Calculated properties

crystal	symmetry	case	functional	remark	result
orthorhombic VMoPt₄	Pmmm, no. 47	-	r2SCAN meta-GGA	-	mean Bader charge (V) 1.30 e; mean Bader charge (Mo) 1.09 e; mean Bader charge (Pt) -0.60 e
amorphous 73SiO₂·17BaO·10GeO₂	-	-	r2SCAN+rVV10	a learned potential made the glass	mean Born charge (Ba) 2.58 e; mean Born charge (Ge) 3.04 e; mean Born charge (O) -1.68 e; mean Born charge (Si) 3.20 e
tetragonal Na₅PO₄Te	P4/nmm, no. 129	-	r2SCAN meta-GGA	doubtful	hole mass (harmonic mean over directions) 1.684 m_e
Ag16Cd7PdGe8Te8Se24	Cm	-	r2SCAN+rVV10	-	volume 26.9 Å³/atom
YTiO3Br	C2/m	-	HSE06 hybrid DFT	-	calculated least direct gap 4.35 eV; calculated band gap with spin-orbit coupling 4.20 eV; calculated least direct gap with spin-orbit coupling 4.20 eV
(101̄2)-oriented trigonal Lu₃P₂S surface	P3̄m1, no. 164	-	r2SCAN meta-GGA	on (10−12), N next to Lu, H to Lu and P	barrier to splitting adsorbed NH3 in r2SCAN 1.32 eV; barrier to splitting gaseous NH3 in r2SCAN 0.25 eV; energy of NH3's fragments side by side in r2SCAN 0.23 eV; transition-state energy for splitting NH3 in r2SCAN 0.252 eV
CrVO4-type vanadium(III) phosphate	Cmcm, no. 63	-	r2SCAN+U	-	distance to the next valence band of its spin 0.00 eV
Ti6In2N	P-3m1	-	r2SCAN meta-GGA	-	net moment 0.00 μB/atom
Na3NpO4	Fmmm	-	r2SCAN+U	-	energy of formation -2.53 eV/atom
monoclinic BaMn₂Si₂O₇	C2/c, no. 15	-	r2SCAN+U	-	field gradient Vzz (Ba) -9.26 ×10²¹ V/m²; field gradient's asymmetry (Ba) 0.62; quadrupole coupling size (Ba) 52.8 MHz; highest NQR line (Ba) 28.0 MHz
Mg₄₅Ca₃₆Zr₁₉ amorphous alloy	-	-	r2SCAN meta-GGA	a learned potential made the glass; the alloy has partly unmixed	density 2.38 g/cm³
rhombohedral Tl₂CaGeCl₆	R3̄, no. 148	-	r2SCAN+rVV10	-	electron mass (in the ab plane) 1.7 m_e; electron mass (along c) 0.65 m_e
calcium scandium silicate garnet	-	-	r2SCAN meta-GGA	-	bulk over shear modulus 1.77; longitudinal sound speed 8.47 km/s; transverse sound speed 4.81 km/s; mean sound speed 5.34 km/s; Debye temperature 705 K; minimum lattice thermal conductivity 2.0 W/(m K)
rhombohedral NaInS₂(101̄4) covered by tetragonal ZrSiS(001)	-	-	r2SCAN+rVV10 with HSE06 band edges	this method failed a lab check: a barrier's change between two metals on one substrate	electron barrier 1.52 eV; hole barrier 1.29 eV
BiRhSe	P213	-	r2SCAN meta-GGA	-	electrons per atom (filled shells, Bi 6s) 1.8; band centre from the valence band top (filled shells, Bi 6s) -10.84 eV; electrons per atom (filled shells, Bi 6p) 2.9; band centre from the valence band top (filled shells, Bi 6p) -3.02 eV; electrons per atom (filled shells, Rh 4d) 8.3; band centre from the valence band top (filled shells, Rh 4d) -2.31 eV
rhombohedral RbTbS₂(101̄4)/tetragonal Si₃Ge(210) [diamond structure (310)]	-	-	r2SCAN+rVV10	-	work of separation 0.821 J/m²; shortest distance across 2.21 Å; interface dipole -1.22 eV
D019 Zr₃Al	-	-	r2SCAN meta-GGA	-	states at the Fermi level per eV per atom of its element (Zr 4d) 0.68; states at the Fermi level per eV per atom of its element (Al 3p) 0.18
perovskite YTiO₃	Pnma, no. 62	-	r2SCAN+U	-	mean phonon frequency (Y) 174 cm-1; mean phonon frequency (Ti) 306 cm-1; mean phonon frequency (O) 404 cm-1
orthorhombic HgZn₄S₄Se	Imm2, no. 44	-	DFT (PBEsol)	-	energy of formation -0.66 eV/atom
orthorhombic Cu₂GeSe₂S	Imm2, no. 44	-	r2SCAN meta-GGA	-	volume 20.4 Å³/atom
CaMg2Au	Cmcm	neutral Mg vacancy	r2SCAN meta-GGA	-	change of the net moment by a vacancy 0.00 μB
tetragonal LaRhCuP₂	I4̄m2, no. 119	-	r2SCAN meta-GGA	-	states at the Fermi level per eV per atom of its element (La 5d) 0.34; states at the Fermi level per eV per atom of its element (La 4f) 0.078; states at the Fermi level per eV per atom of its element (Rh 4d) 0.43; states at the Fermi level per eV per atom of its element (Cu 3d) 0.10; states at the Fermi level per eV per atom of its element (P 3p) 0.20
monoclinic FrTlPb	Cm, no. 8	-	HSE06 hybrid DFT	-	calculated band gap 0.00 eV
In4Al2PSb5	P3m1	-1.5% biaxial strain in the (0001) plane	r2SCAN meta-GGA	-	lowest optical phonon at the zone centre (negative if imaginary) 24.86 cm⁻¹